Computed values

Ba3RhAg2 intermetallic (space group Pnma) by DFT-r2SCAN => energy above hull 17 meV/atom, cohesive energy 3.12 eV/atom, states at Fermi level 0.62 per eV per atom, unenhanced Sommerfeld coefficient 8.76 mJ/(mol K²), density 5.92 g/cm³
Pt8InAl2 intermetallic (space group C2/m) by DFT-r2SCAN => energy above hull 81 meV/atom, cohesive energy 5.60 eV/atom, states at Fermi level 0.57 per eV per atom, unenhanced Sommerfeld coefficient 14.9 mJ/(mol K²), density 16.95 g/cm³, formation energy with spin-orbit coupling -0.562 eV/atom
Zr4Ni3Pd intermetallic (space group Pmm2) by DFT-r2SCAN => energy above hull 17 meV/atom, cohesive energy 5.60 eV/atom, states at Fermi level 0.51 per eV per atom, unenhanced Sommerfeld coefficient 9.68 mJ/(mol K²), density 7.81 g/cm³
Ti4Mo3Ga intermetallic (space group Pmmm) by DFT-r2SCAN => energy above hull 58 meV/atom, cohesive energy 5.02 eV/atom, states at Fermi level 0.92 per eV per atom, unenhanced Sommerfeld coefficient 17.36 mJ/(mol K²), density 7.25 g/cm³